Be$_3$GeN$_5$P (C2, No. 5) by DFT-r2SCAN -> cell volume V (Z = 4) 332.4 Å³
Ti2RuNiSb2 (I-42d) by SevenNet-l3i5 (machine-learned potential) -> cell volume V (Z = 4) 441.4 Å³, volume per atom 18.39 Å³
anhydrous magnesium sulfate (MgSO$_4$) (I$\bar{4}$, No. 82) by BLYP -> cell volume V 210.4 Å³, number of formula units Z 2
Fe$_3$GaNi$_6$ (Cmmm, No. 65) by DFT-r2SCAN -> cell volume V (40 atoms) 447.2 Å³
AlMgNO (Pmc2$_1$, No. 26) by DFT-PBEsol -> cell volume V (8 atoms) 89.28 Å³, volume per atom 11.16 Å³
AlNOZn (Pmc2$_1$, No. 26) by DFT-HSE06 -> cell volume V 88.48 Å³, number of formula units Z 2
CrSe$_4$V (Imma, No. 74) by MACE-MPA-0 (machine-learned potential) -> cell volume V 510.5 Å³, number of formula units Z 4, volume per atom 21.27 Å³
Mo2O2I7Br (P1) by r2SCAN+rVV10 -> cell volume V 358.6 Å³, number of formula units Z 1
scandium orthoarsenate (ScAsO$_4$) (I4$_1$/a, No. 88) by DFT-r2SCAN -> cell volume V (24 atoms) 247.9 Å³
AgCaSb (F$\bar{4}$3m, No. 216) by DFT-PBEsol -> cell volume V 303.5 Å³, number of atoms in the cell 12
As$_4$Bi$_3$Pt$_4$Sb (R3, No. 146) by DFT (LDA) -> cell volume V (hexagonal axes, Z = 3) 740.2 Å³
MnOS$_3$Sr$_2$ (P2$_1$, No. 4) by DFT-r2SCAN -> cell volume V 1222 Å³, number of formula units Z 8
As$_3$Ga$_2$In$_2$Sb (Fmm2, No. 42) by MACE-MPA-0 (machine-learned potential) -> cell volume V 902.7 Å³, number of formula units Z 4, volume per atom 28.21 Å³
Mo$_8$O$_{10}$Zn (I4$_1$md, No. 109) by r2SCAN+rVV10 -> cell volume V (76 atoms) 855.8 Å³
Al$_3$Cd$_2$InO$_8$ (R$\bar{3}$m, No. 166) by SCAN+rVV10 -> cell volume V (hexagonal axes) 468.4 Å³, number of formula units Z 3, volume per atom 11.15 Å³
Janus SSeSn (P3m1, No. 156) by DFT (LDA) -> cell volume V (Z = 1) 69.33 Å³, volume per atom 23.11 Å³